DFT results

Formula, Space group, System, Method, Remark, Result
alpha-CdSO4, Pmn21, -, r2SCAN meta-GGA, signs depend on the cell's orientation, piezoelectric constant e15 -0.28 C/m²; piezoelectric constant e24 -0.05 C/m²; piezoelectric constant e31 -0.93 C/m²; piezoelectric constant e32 0.95 C/m²; piezoelectric constant e33 1.16 C/m²
Ba6Y2W3O18, "R-3m, rhombohedral", electron transport, HSE06 + SOC, -, S at carrier concentration 1e+18 cm⁻³ and T = 900 K -766 μV/K; S at carrier concentration 1e+19 cm⁻³ and T = 900 K -568 μV/K; S at carrier concentration 1e+20 cm⁻³ and T = 900 K -369 μV/K; S at carrier concentration 1e+21 cm⁻³ and T = 900 K -164 μV/K
C6H5AgN2S, "P212121, orthorhombic", -, r2SCAN+rVV10, -, n(H 1s) per atom summed over filled states 0.7; occupied H 1s band centre relative to the VBM -7.01 eV; n(S 3p) per atom summed over filled states 4.3; occupied S 3p band centre relative to the VBM -3.36 eV
MgHg2Te3, "Imm2, orthorhombic", -, PET-MAD-S 1.6 (machine-learned potential), without LO-TO splitting, highest phonon wavenumber at q = 0 (without LO–TO splitting) 246 1/cm